Simulation summary

rhombohedral MnPtH6 [R-3] was studied in DFT-HSE06, where its maximum phonon frequency at Γ (simulation cell) equals 2208 cm-1 and its maximum spin magnetic moment on a single atom equals 4.197 μB. monoclinic Ca2YTaN4 [P2/m] was studied in DFT-r2SCAN, where its zz component of the Y electric-field-gradient tensor in its principal axis system equals 5.96 ×10²¹ V/m², its asymmetry parameter η of the Y EFG tensor equals 0.78, its zz component of the Ta electric-field-gradient tensor in its principal axis system equals -29.4 ×10²¹ V/m², its asymmetry parameter η of the Ta EFG tensor equals 0.22, its magnitude of C_Q(Ta) equals 2256 MHz and its frequency of the uppermost Ta NQR line equals 481 MHz. Within PBEsol+DMFT at 600 K with a fixed double counting, tetragonal RaPd2P4 [I4/mmm] is found to have a magnetic-ion contribution to the states at the poorer edge of the DMFT gap (0 if there is no gap or a wide band sets it) of 0.00 %. Within r²SCAN with HSE06 band edges, Mg on In's site in Ba3In2O6 [I4/mmm] is found to have a ZPL (e⁻ capture at q = 0) of 1.42 eV, a relaxation energy for electron capture in charge state 0 of 0.82 eV, a ⟨ħω⟩ (e⁻ capture, initial q = 0) of 47 meV, a lower bound on the Huang–Rhys factor S for electron capture in charge state 0 of 17.3, a classical activation energy for non-radiative electron capture by a centre of charge 0 of 0.11 eV and an emission maximum assuming radiative electron capture by a center of charge 0 of 0.60 eV. Within DFT-HSE06, the trigonal Li2ZrF6(11-20) surface [P-31m] (slab thickness = 5.0 Å) is found to have a surface energy per unit area of 0.43 J m⁻². Within DFT-r2SCAN, Ta8W2Ru [C2/m] is found to have an imaginary dielectric function ε_2 (interband only) at 3 eV of 18 and an imaginary dielectric function ε_2 (interband only) at 5 eV of 15. Within DFT-r2SCAN, monoclinic Sr2In2Ge3 [C2/m] is found to have a mean atoms-in-molecules (AIM) basin volume for Sr of 20.6 Å³, a mean atoms-in-molecules (AIM) basin volume for In of 25.5 Å³ and a mean atoms-in-molecules (AIM) basin volume for Ge of 33.6 Å³. Within DFT-r2SCAN, orthorhombic Sc3Si5 [Fdd2] is found to have a distance between nearest silicon atoms of 2.38 Å and a distance between the nearest scandium and silicon atoms of 2.73 Å. monoclinic YUSe4 [C2/m] was studied in r²SCAN+rVV10, where its hole mass 5° off the ab-plane normal equals 0.64 m_e, its hole effective mass along the b axis equals 2.0 m_e and its hole band mass in a direction inclined at 5° to [100] equals 2.9 m_e. The point defect Hg_Cu in stannite Cu2HgSnS4 (at the allowed chemical potentials that minimize its formation energy) was studied in r²SCAN with HSE06 band edges (remark: further charges may be stable), where its defect formation energy E^f for a mid-gap Fermi level equals 0.16 eV. Within vdW-DF-C09, trigonal RbHgScF6 [P312] (ε_[11-20] = +1.2%, uniaxial) is found to have a cell volume per atom of 18.6 Å^3/atom. Hf(10-10) grown on AlGaN2(110) [wurtzite (10-10)], coincidence cell 2 was studied in r²SCAN+rVV10 (remark: this method failed a lab check: work of separation), where its work per unit area to separate the interface into two free surfaces equals 4.15 J m⁻². monoclinic Na3Y2UTe6 [C2/m] was studied in r²SCAN+rVV10, where its enthalpy of formation equals -1.44 eV atom⁻¹. Within DFT-PBEsol, K2TaNbO6 [R3m] is found to have a Voigt–Reuss–Hill shear modulus of 55.16 GPa, an E_VRH of 148.2 GPa, an elastic stiffness coefficient c11 of 270.9 GPa, an elastic stiffness coefficient c12 of 117.0 GPa and an elastic stiffness coefficient c13 of 92.79 GPa. Within r²SCAN+rVV10, rhombohedral K3Sc3SnSe8 [R-3m] is found to have a magnitude of C_Q(Sc) of 1.45 MHz, a frequency of the uppermost Sc NQR line of 0.299 MHz, a zz component of the Sn electric-field-gradient tensor in its principal axis system of -1.78 ×10²¹ V/m² and an asymmetry parameter η of the Sn EFG tensor of 0.00. Within r²SCAN+U+rVV10, trigonal SrAgMnCl6 [P-31c] is found to have a zz component of the Mn electric-field-gradient tensor in its principal axis system of -0.52 ×10²¹ V/m², an asymmetry parameter η of the Mn EFG tensor of 0.00, a magnitude of C_Q(Mn) of 4.19 MHz, a frequency of the uppermost Mn NQR line of 1.26 MHz, a zz component of the Cl electric-field-gradient tensor in its principal axis system of 13.9 ×10²¹ V/m² and an asymmetry parameter η of the Cl EFG tensor of 0.50.